Simulation summary

compound  symmetry  theory  result
lead zinc fluoride PbZnF6  R-3, no. 148  HSE06  ε_inf 2.46; optical refractive index 1.57; birefringence Δn 0.021; electronic zero-frequency reflectivity R(0) 0.049; optical polarizability 8.66 Å³ per formula unit
magnesium chromium titanium sulfide Mg2Cr3TiS8  R-3m, no. 166  r²SCAN and HSE06  ε_inf 6.63; phonon contribution to the static permittivity 4.06; optical refractive index 2.57; birefringence Δn 0.009; electronic zero-frequency reflectivity R(0) 0.194; optical polarizability 41.8 Å³ per formula unit